DFT results

Task: estimate the HSE06 + spin-orbit coupling result for hole-type charge carriers in majindeite (Mo3Mg2O8) (remark: The holes are so heavy that they may hop rather than move in bands, which the calculation assumes).
Answer: absolute Seebeck coefficient S(T = 600 K) at doping level N = 1e+18 cm⁻³ 868 uV/K, absolute Seebeck coefficient S(T = 600 K) at doping level N = 1e+19 cm⁻³ 669 uV/K, absolute Seebeck coefficient S(T = 600 K) at doping level N = 1e+20 cm⁻³ 471 uV/K and absolute Seebeck coefficient S(T = 600 K) at doping level N = 1e+21 cm⁻³ 270 uV/K

Q: What does r²SCAN + spin-orbit coupling give for hole-type charge carriers in trigonal NbBiBaO6 in P-31c (remark: The holes are so heavy that they may hop rather than move in bands, which the calculation assumes)?
A: The absolute Seebeck coefficient S(T = 600 K) at doping level N = 1e+18 cm⁻³ is 889 uV/K, the absolute Seebeck coefficient S(T = 600 K) at doping level N = 1e+19 cm⁻³ is 691 uV/K, the absolute Seebeck coefficient S(T = 600 K) at doping level N = 1e+20 cm⁻³ is 492 uV/K and the absolute Seebeck coefficient S(T = 600 K) at doping level N = 1e+21 cm⁻³ is 295 uV/K.

Task: estimate the r²SCAN + spin-orbit coupling result for hole-type charge carriers in triclinic Al17O21N3 in P1 (remark: The holes are so heavy that they may hop rather than move in bands, which the calculation assumes).
Answer: absolute Seebeck coefficient S(T = 600 K) at doping level N = 1e+18 cm⁻³ 779 uV/K, absolute Seebeck coefficient S(T = 600 K) at doping level N = 1e+19 cm⁻³ 580 uV/K, absolute Seebeck coefficient S(T = 600 K) at doping level N = 1e+20 cm⁻³ 382 uV/K and absolute Seebeck coefficient S(T = 600 K) at doping level N = 1e+21 cm⁻³ 181 uV/K

Q: What does HSE06 + spin-orbit coupling give for holes in Mg3ZnO4 in P4/mmm?
A: The absolute Seebeck coefficient S(T = 600 K) at doping level N = 1e+18 cm⁻³ is 666 uV/K, the absolute Seebeck coefficient S(T = 600 K) at doping level N = 1e+19 cm⁻³ is 467 uV/K, the absolute Seebeck coefficient S(T = 600 K) at doping level N = 1e+20 cm⁻³ is 269 uV/K and the absolute Seebeck coefficient S(T = 600 K) at doping level N = 1e+21 cm⁻³ is 80 uV/K.

Q: What does HSE06 + spin-orbit coupling give for holes in TiP2O6F2 in P-3m1?
A: The absolute Seebeck coefficient S(T = 600 K) at doping level N = 1e+18 cm⁻³ is 700 uV/K, the absolute Seebeck coefficient S(T = 600 K) at doping level N = 1e+19 cm⁻³ is 501 uV/K, the absolute Seebeck coefficient S(T = 600 K) at doping level N = 1e+20 cm⁻³ is 303 uV/K and the absolute Seebeck coefficient S(T = 600 K) at doping level N = 1e+21 cm⁻³ is 110 uV/K.

Q: What does HSE06 + spin-orbit coupling give for electron transport in cubic IrBaNaH6 in F-43m?
A: The absolute Seebeck coefficient S(T = 600 K) at doping level N = 1e+18 cm⁻³ is -630 uV/K, the absolute Seebeck coefficient S(T = 600 K) at doping level N = 1e+19 cm⁻³ is -432 uV/K, the absolute Seebeck coefficient S(T = 600 K) at doping level N = 1e+20 cm⁻³ is -239 uV/K and the absolute Seebeck coefficient S(T = 600 K) at doping level N = 1e+21 cm⁻³ is -84 uV/K.

Task: estimate the r²SCAN + spin-orbit coupling result for hole-type charge carriers in chalcopyrite BeSiAs2.
Answer: absolute Seebeck coefficient S(T = 600 K) at doping level N = 1e+18 cm⁻³ 566 uV/K, absolute Seebeck coefficient S(T = 600 K) at doping level N = 1e+19 cm⁻³ 370 uV/K, absolute Seebeck coefficient S(T = 600 K) at doping level N = 1e+20 cm⁻³ 194 uV/K and absolute Seebeck coefficient S(T = 600 K) at doping level N = 1e+21 cm⁻³ 74 uV/K

Task: estimate the HSE06 + spin-orbit coupling result for electron transport in orthorhombic Cd4OS3 in Pmn21.
Answer: absolute Seebeck coefficient S(T = 600 K) at doping level N = 1e+18 cm⁻³ -357 uV/K, absolute Seebeck coefficient S(T = 600 K) at doping level N = 1e+19 cm⁻³ -173 uV/K and absolute Seebeck coefficient S(T = 600 K) at doping level N = 1e+20 cm⁻³ -54 uV/K

Q: What does r²SCAN + spin-orbit coupling give for electron transport in coccinite (mercuric iodide)?
A: The absolute Seebeck coefficient S(T = 600 K) at doping level N = 1e+18 cm⁻³ is -388 uV/K, the absolute Seebeck coefficient S(T = 600 K) at doping level N = 1e+19 cm⁻³ is -201 uV/K and the absolute Seebeck coefficient S(T = 600 K) at doping level N = 1e+20 cm⁻³ is -73 uV/K.

Q: What does r²SCAN + spin-orbit coupling give for hole-type charge carriers in tetragonal BeCu2GeS4 in I-42m (remark: The undoped crystal's own electrons and holes change the coefficient by 10 μV/K or more up to 10¹⁸ per cm³ at 600 K and up to 10¹⁹ at 900 K, and the second set's often at heavier doping and lower temperature too. Those values, of which some even have their sign reversed, hang on the gap, and on giving electrons and holes the same relaxation time. r2SCAN usually makes a gap too narrow. HSE06 gives these bands a gap of 1.53 eV)?
A: The absolute Seebeck coefficient S(T = 600 K) at doping level N = 1e+18 cm⁻³ is 607 uV/K, the absolute Seebeck coefficient S(T = 600 K) at doping level N = 1e+19 cm⁻³ is 449 uV/K, the absolute Seebeck coefficient S(T = 600 K) at doping level N = 1e+20 cm⁻³ is 258 uV/K and the absolute Seebeck coefficient S(T = 600 K) at doping level N = 1e+21 cm⁻³ is 114 uV/K.

Q: What does HSE06 + spin-orbit coupling give for electron transport in tetragonal ordered BeTe0.5S0.5 in I-42d?
A: The absolute Seebeck coefficient S(T = 600 K) at doping level N = 1e+18 cm⁻³ is -551 uV/K, the absolute Seebeck coefficient S(T = 600 K) at doping level N = 1e+19 cm⁻³ is -355 uV/K, the absolute Seebeck coefficient S(T = 600 K) at doping level N = 1e+20 cm⁻³ is -173 uV/K and the absolute Seebeck coefficient S(T = 600 K) at doping level N = 1e+21 cm⁻³ is -50 uV/K.

Task: estimate the HSE06 + spin-orbit coupling result for hole-type charge carriers in beta-arsenic telluride in R-3m.
Answer: absolute Seebeck coefficient S(T = 600 K) at doping level N = 1e+18 cm⁻³ 118 uV/K, absolute Seebeck coefficient S(T = 600 K) at doping level N = 1e+19 cm⁻³ 354 uV/K, absolute Seebeck coefficient S(T = 600 K) at doping level N = 1e+20 cm⁻³ 194 uV/K and absolute Seebeck coefficient S(T = 600 K) at doping level N = 1e+21 cm⁻³ 84 uV/K

Task: estimate the r²SCAN + spin-orbit coupling result for hole-type charge carriers in monoclinic CaP2 in P21/c (remark: The undoped crystal's own electrons and holes change the coefficient by 10 μV/K or more up to 10¹⁸ per cm³ at 900 K, and the second set's often at heavier doping and lower temperature too. Those values hang on the gap, and on giving electrons and holes the same relaxation time. r2SCAN usually makes a gap too narrow. HSE06 gives these bands a gap of 1.52 eV).
Answer: absolute Seebeck coefficient S(T = 600 K) at doping level N = 1e+18 cm⁻³ 569 uV/K, absolute Seebeck coefficient S(T = 600 K) at doping level N = 1e+19 cm⁻³ 372 uV/K, absolute Seebeck coefficient S(T = 600 K) at doping level N = 1e+20 cm⁻³ 186 uV/K and absolute Seebeck coefficient S(T = 600 K) at doping level N = 1e+21 cm⁻³ 68 uV/K

Task: estimate the r²SCAN + spin-orbit coupling result for electrons in CdZn3O4 in Pmn21 (remark: The undoped crystal's own electrons and holes change the coefficient by 10 μV/K or more up to 10¹⁸ per cm³ at 900 K, and the second set's often at heavier doping and lower temperature too. Those values hang on the gap, and on giving electrons and holes the same relaxation time. r2SCAN usually makes a gap too narrow. HSE06 gives these bands a gap of 1.98 eV).
Answer: absolute Seebeck coefficient S(T = 600 K) at doping level N = 1e+18 cm⁻³ -351 uV/K, absolute Seebeck coefficient S(T = 600 K) at doping level N = 1e+19 cm⁻³ -170 uV/K and absolute Seebeck coefficient S(T = 600 K) at doping level N = 1e+20 cm⁻³ -57 uV/K

Q: What does HSE06 + spin-orbit coupling give for electron transport in orthorhombic HgBaS2 in Pmc21?
A: The absolute Seebeck coefficient S(T = 600 K) at doping level N = 1e+18 cm⁻³ is -464 uV/K, the absolute Seebeck coefficient S(T = 600 K) at doping level N = 1e+19 cm⁻³ is -270 uV/K and the absolute Seebeck coefficient S(T = 600 K) at doping level N = 1e+20 cm⁻³ is -105 uV/K.

Q: What does r²SCAN + spin-orbit coupling give for hole-type charge carriers in tetragonal Ti3Ba4O10 in I4/mmm?
A: The absolute Seebeck coefficient S(T = 600 K) at doping level N = 1e+18 cm⁻³ is 797 uV/K, the absolute Seebeck coefficient S(T = 600 K) at doping level N = 1e+19 cm⁻³ is 598 uV/K, the absolute Seebeck coefficient S(T = 600 K) at doping level N = 1e+20 cm⁻³ is 402 uV/K and the absolute Seebeck coefficient S(T = 600 K) at doping level N = 1e+21 cm⁻³ is 216 uV/K.

Q: What does r²SCAN + spin-orbit coupling give for hole-type charge carriers in antimonselite (antimony selenide) (remark: The undoped crystal's own electrons and holes change the coefficient by 10 μV/K or more up to 10¹⁸ per cm³ at 900 K, and the second set's often at heavier doping and lower temperature too. Those values hang on the gap, and on giving electrons and holes the same relaxation time. r2SCAN usually makes a gap too narrow. HSE06 gives these bands a gap of 1.31 eV)?
A: The absolute Seebeck coefficient S(T = 600 K) at doping level N = 1e+18 cm⁻³ is 654 uV/K, the absolute Seebeck coefficient S(T = 600 K) at doping level N = 1e+19 cm⁻³ is 456 uV/K, the absolute Seebeck coefficient S(T = 600 K) at doping level N = 1e+20 cm⁻³ is 259 uV/K and the absolute Seebeck coefficient S(T = 600 K) at doping level N = 1e+21 cm⁻³ is 95 uV/K.

Task: estimate the HSE06 + spin-orbit coupling result for electron transport in cubic rubidium hexaiodotellurate (Rb2TeI6) in Fm-3m.
Answer: absolute Seebeck coefficient S(T = 600 K) at doping level N = 1e+18 cm⁻³ -538 uV/K, absolute Seebeck coefficient S(T = 600 K) at doping level N = 1e+19 cm⁻³ -341 uV/K, absolute Seebeck coefficient S(T = 600 K) at doping level N = 1e+20 cm⁻³ -160 uV/K and absolute Seebeck coefficient S(T = 600 K) at doping level N = 1e+21 cm⁻³ -37 uV/K

Q: What does r²SCAN + spin-orbit coupling give for hole-type charge carriers in trigonal InYTeO6 in P-31c (remark: The holes are so heavy that they may hop rather than move in bands, which the calculation assumes)?
A: The absolute Seebeck coefficient S(T = 600 K) at doping level N = 1e+18 cm⁻³ is 871 uV/K, the absolute Seebeck coefficient S(T = 600 K) at doping level N = 1e+19 cm⁻³ is 673 uV/K, the absolute Seebeck coefficient S(T = 600 K) at doping level N = 1e+20 cm⁻³ is 475 uV/K and the absolute Seebeck coefficient S(T = 600 K) at doping level N = 1e+21 cm⁻³ is 277 uV/K.

Q: What does r²SCAN + spin-orbit coupling give for holes in Ge3Se2S in C2/m (remark: The undoped crystal's own electrons and holes change the coefficient by 10 μV/K or more up to 10¹⁸ per cm³ at 300 K, up to 10¹⁹ at 600 K and up to 10¹⁹ at 900 K, and the second set's often at heavier doping and lower temperature too. Those values hang on the overlap, and on giving electrons and holes the same relaxation time. r2SCAN can close a real gap. HSE06 gives these bands a gap of 0.15 eV)?
A: The absolute Seebeck coefficient S(T = 600 K) at doping level N = 1e+18 cm⁻³ is 62 uV/K, the absolute Seebeck coefficient S(T = 600 K) at doping level N = 1e+19 cm⁻³ is 118 uV/K and the absolute Seebeck coefficient S(T = 600 K) at doping level N = 1e+20 cm⁻³ is 83 uV/K.

Task: estimate the HSE06 + spin-orbit coupling result for electron transport in tetragonal SnMg2SiN4 in I-42m.
Answer: absolute Seebeck coefficient S(T = 600 K) at doping level N = 1e+18 cm⁻³ -414 uV/K, absolute Seebeck coefficient S(T = 600 K) at doping level N = 1e+19 cm⁻³ -223 uV/K and absolute Seebeck coefficient S(T = 600 K) at doping level N = 1e+20 cm⁻³ -76 uV/K

Task: estimate the r²SCAN + spin-orbit coupling result for holes in PtSe2 in R-3m (remark: The undoped crystal's own electrons and holes change the coefficient by 10 μV/K or more up to 10¹⁹ per cm³ at 300 K, up to 10²⁰ at 600 K and up to 10²⁰ at 900 K, and the second set's often at heavier doping and lower temperature too. Those values, of which some even have their sign reversed, hang on the gap, and on giving electrons and holes the same relaxation time. r2SCAN usually makes a gap too narrow. HSE06 gives these bands a gap of 0.46 eV).
Answer: absolute Seebeck coefficient S(T = 600 K) at doping level N = 1e+18 cm⁻³ -148 uV/K, absolute Seebeck coefficient S(T = 600 K) at doping level N = 1e+19 cm⁻³ -86 uV/K, absolute Seebeck coefficient S(T = 600 K) at doping level N = 1e+20 cm⁻³ 176 uV/K and absolute Seebeck coefficient S(T = 600 K) at doping level N = 1e+21 cm⁻³ 63 uV/K

Q: What does HSE06 give for electron transport in rhombohedral samarium oxyfluoride?
A: The absolute Seebeck coefficient S(T = 600 K) at doping level N = 1e+18 cm⁻³ is -709 uV/K, the absolute Seebeck coefficient S(T = 600 K) at doping level N = 1e+19 cm⁻³ is -511 uV/K, the absolute Seebeck coefficient S(T = 600 K) at doping level N = 1e+20 cm⁻³ is -312 uV/K and the absolute Seebeck coefficient S(T = 600 K) at doping level N = 1e+21 cm⁻³ is -118 uV/K.

Q: What does HSE06 + spin-orbit coupling give for hole-type charge carriers in monoclinic Al2InN3 in Cc?
A: The absolute Seebeck coefficient S(T = 600 K) at doping level N = 1e+18 cm⁻³ is 746 uV/K, the absolute Seebeck coefficient S(T = 600 K) at doping level N = 1e+19 cm⁻³ is 548 uV/K, the absolute Seebeck coefficient S(T = 600 K) at doping level N = 1e+20 cm⁻³ is 351 uV/K and the absolute Seebeck coefficient S(T = 600 K) at doping level N = 1e+21 cm⁻³ is 166 uV/K.